Crystal  Space group  Functional  Remark  Result
LuYInGa  P4mm, No. 99  r2SCAN meta-GGA  -  unit cell volume 94.58 Å³; number of atoms in the cell 4
Mn2NCl  R-3m, No. 166  DFT (PBEsol)  not the ground state  unit cell volume (hexagonal axes) 142.0 Å³; number of formula units Z 3
P2Se5  P21/c, No. 14  optB86b-vdW  -  unit cell volume (28 atoms) 722.1 Å³
SrMg2AgSi  I4mm  SevenNet-0 (machine-learned potential)  -  unit cell volume (10 atoms) 242.0 Å³
Sc2InGaO6  R3, No. 146  PW91  -  unit cell volume (hexagonal axes) 353.8 Å³; number of atoms in the cell 30
InGaScAlO6  Cm, No. 8  DFT (PBE)  -  unit cell volume (20 atoms) 244.3 Å³
Mg4GaSn  P4/mmm, No. 123  MS-B86bl  -  unit cell volume (6 atoms) 148.7 Å³; volume per atom 24.79 Å³
Sc2InGaN4  Pm  HSE06 hybrid DFT  -  unit cell volume 110.2 Å³; number of atoms in the cell 8
D023 ZrAl3  -  optB86b-vdW  -  unit cell volume (16 atoms) 276.8 Å³
SeI3  C2/m, No. 12  optB86b-vdW  -  unit cell volume (Z = 4) 635.0 Å³
double perovskite Ba2ZnWO6  -  PET-OMAD-S+D3(BJ) (machine-learned potential)  -  unit cell volume 519.3 Å³; number of formula units Z 4
Al2SeO6  P42/mnm, No. 136  r2SCAN meta-GGA  -  unit cell volume 159.8 Å³; number of formula units Z 2
CrP2  P63/mmc, No. 194  HSE06 hybrid DFT  -  unit cell volume (Z = 2) 83.23 Å³; volume per atom 13.87 Å³
Zr5Bi3Se  P63/mcm  r2SCAN meta-GGA  -  unit cell volume 409.0 Å³; number of atoms in the cell 18
Cs2InBiF6  Fm-3m, No. 225  AM05  -  unit cell volume 928.4 Å³; number of atoms in the cell 40
Sc6NiCu  I4/mmm, No. 139  r2SCAN meta-GGA  -  unit cell volume (16 atoms) 333.1 Å³
Mo6ZnSi  Pm-3, No. 200  r2SCAN meta-GGA  -  unit cell volume 117.9 Å³; number of formula units Z 1
ZnHgSSe  Cc, No. 9  r2SCAN meta-GGA  -  unit cell volume 385.8 Å³; number of atoms in the cell 16
Sc6Pd2GaSn3  I4mm, No. 107  r2SCAN+D3(BJ)  -  unit cell volume 482.4 Å³; number of formula units Z 2
C15 GdFe2  Fd-3m, No. 227  optB86b-vdW  -  unit cell volume (24 atoms) 375.1 Å³
FeOs2GaAlSi3  P-1, No. 2  r2SCAN meta-GGA  -  unit cell volume 651.4 Å³; number of atoms in the cell 48; volume per atom 13.57 Å³
Lu2AgHg  Fm-3m  DFT (PBEsol)  -  unit cell volume (16 atoms) 357.1 Å³
Al5P3Sb2  I-4m2, No. 119  vdW-DF-C09  -  unit cell volume 484.0 Å³; number of formula units Z 2
Nb3In  P4/mmm, No. 123  HISS  -  unit cell volume (Z = 1) 74.42 Å³; volume per atom 18.60 Å³
hexagonal MoP  -  DFT (PBE)  -  unit cell volume 29.09 Å³; number of atoms in the cell 2
RbYCuBr6  P1, No. 1  r2SCAN+rVV10  -  unit cell volume (Z = 1) 304.9 Å³
TiTaGe2Si2  F222, No. 22  DFT (PBEsol)  -  unit cell volume 355.6 Å³; number of atoms in the cell 24
Ti3InAl2  P4/mmm, No. 123  DFT (PBEsol)  -  unit cell volume (6 atoms) 99.89 Å³
CsSn2  P63/mmc  r2SCAN meta-GGA  -  unit cell volume (6 atoms) 252.7 Å³
WMoIrNi  Pmmm, No. 47  r2SCAN+rVV10  -  unit cell volume 55.40 Å³; number of formula units Z 1; volume per atom 13.85 Å³
Cd4S3Se  C2/m, No. 12  r2SCAN meta-GGA  -  unit cell volume 337.0 Å³; number of formula units Z 2; volume per atom 21.06 Å³
InAl2PAs2  I-4m2, No. 119  DFT-LDA  -  unit cell volume (12 atoms) 276.4 Å³